Calculated properties

Task: estimate the r²SCAN result for Ge1 W6 [P4/nmm, no. 129].
Answer: unit-cell volume (Z = 4) 439.6 Å³

Task: estimate the r²SCAN+rVV10 result for Ag5 Au1 Hf6 [Cmm2, no. 35].
Answer: unit cell volume (24 atoms) 456.9 Å³